Within PET-MAD-S 1.6 (machine-learned potential), B3NPAs (space group P3m1) is found to have a volume of the conventional unit cell of 62.74 Å³ and a number of formula units Z of 1.

Within GAM, orthorhombic SrMg₂O₃ (space group No. 71) is found to have a volume of the conventional unit cell (12 atoms) of 152.8 Å³.

orthorhombic EuAg₃Au₂ (space group No. 65) was studied in PBEsol, where its volume of the unit cell (Z = 2) equals 242.9 Å³.

tetragonal Ag₅Al (space group No. 123) was studied in HISS, where its cell volume equals 103.5 Å³, its number of formula units Z equals 1 and its volume per atom equals 17.25 Å³.

Within PBEsol, orthorhombic Mg₂InRu₃Ir₃Sn₃ (space group No. 44) is found to have a cell volume V (24 atoms) of 377.3 Å³ and a volume per atom of 15.72 Å³.

Within r2SCAN, monoclinic Y₂Ag₂ZrTiS₈ (space group No. 12) is found to have a conventional cell volume (28 atoms) of 639.7 Å³ and a volume per atom of 22.85 Å³.

Within MACE-MPA-0 (machine-learned potential), trigonal SrBa₂F₆ (space group No. 164) is found to have a unit-cell volume (9 atoms) of 176.3 Å³.

Within r2SCAN, Ti3AuAl2 (space group Cmmm) is found to have a volume of the conventional unit cell (12 atoms) of 196.3 Å³.

Within r²SCAN+D3(BJ)-ATM, rhombohedral Sc₅SeO₄ (space group No. 166) is found to have a cell volume (hexagonal axes, 30 atoms) of 375.4 Å³ and a volume per atom of 12.51 Å³.

Within r2SCAN, corundum-type indium(III) sulfide is found to have a volume of the unit cell (hexagonal axes, 30 atoms) of 669.0 Å³.

TiNbV (space group P4/nmm) was studied in r2SCAN, where its volume of the unit cell equals 99.66 Å³ and its number of atoms in the cell equals 6.

cubic LiZrCoPb (space group No. 216) was studied in r²SCAN+rVV10, where its unit-cell volume (16 atoms) equals 253.0 Å³.

Within r2SCAN, rhombohedral LiPd₂Al₄ (space group No. 160) is found to have a volume of the conventional unit cell (hexagonal axes) of 324.4 Å³ and a number of atoms in the cell of 21.

orthorhombic CsKNaLiTe₂ (space group No. 25) was studied in vdW-DF2, where its conventional cell volume (6 atoms) equals 227.4 Å³ and its volume per atom equals 37.90 Å³.

Within PBE+D3(BJ), trigonal HfVNbS₆ (space group No. 156) is found to have a unit cell volume (9 atoms) of 168.5 Å³.

Within optB88-vdW, CrB-type tantalum monoboride is found to have a volume of the unit cell of 90.66 Å³ and a number of atoms in the cell of 8.

rhombohedral CdZnS₂ (space group No. 160) was studied in SG4, where its unit cell volume (hexagonal axes) equals 525.6 Å³ and its number of atoms in the cell equals 24.

Within HISS, Na2ZnSnSeTe3 (space group Cm) is found to have a volume of the unit cell (16 atoms) of 540.9 Å³.

Within rev-vdW-DF2, hexagonal AlB₅N₅As (space group No. 187) is found to have a unit cell volume of 152.5 Å³ and a number of atoms in the cell of 12.

monoclinic Ge₅S₂Te₃ (space group No. 8) was studied in r2SCAN, where its unit cell volume equals 511.3 Å³ and its number of formula units Z equals 2.

orthorhombic Ta₄CuNiAl₄ (space group No. 38) was studied in PET-OMat-S (machine-learned potential), where its volume of the conventional unit cell equals 309.6 Å³ and its number of formula units Z equals 2.

rhombohedral Lu₃Y₂P₄ (space group No. 166) was studied in PBE, where its conventional cell volume (hexagonal axes, Z = 3) equals 629.1 Å³.

Ni2In-type Cu₂In was studied in MACE-MPA-0 (machine-learned potential), where its unit cell volume equals 93.29 Å³ and its number of atoms in the cell equals 6.

Within r2SCAN, tetragonal CeBiTe (space group No. 129) is found to have a cell volume of 191.2 Å³ and a number of formula units Z of 2.

Within PBE, monoclinic Pt₂PdNiSi₄ (space group No. 6) is found to have a unit cell volume (8 atoms) of 116.3 Å³ and a volume per atom of 14.54 Å³.

Within r2SCAN, tetragonal Ti₄NiBi₂ (space group No. 140) is found to have a volume of the unit cell of 543.8 Å³ and a number of formula units Z of 4.

tetragonal YRh₂GaSi (space group No. 129) was studied in r2SCAN, where its conventional cell volume equals 169.3 Å³ and its number of atoms in the cell equals 10.

tetragonal Mg₃Zn₂In (space group No. 123) was studied in r2SCAN, where its conventional cell volume equals 115.2 Å³ and its number of formula units Z equals 1.

TaPt (space group Pm-3m) was studied in MS2, where its cell volume V (2 atoms) equals 32.96 Å³.

Within PBE, ScCr8CoSi2 (space group I41/amd) is found to have a volume of the unit cell of 617.3 Å³ and a number of formula units Z of 4.

monoclinic GaZr₃N₅ (space group No. 12) was studied in r2SCAN, where its unit cell volume (36 atoms) equals 469.1 Å³ and its volume per atom equals 13.03 Å³.

Within PET-OMat-S (machine-learned potential), rhombohedral CdZnSe₂ (space group No. 160) is found to have a cell volume V (hexagonal axes) of 320.4 Å³ and a number of atoms in the cell of 12.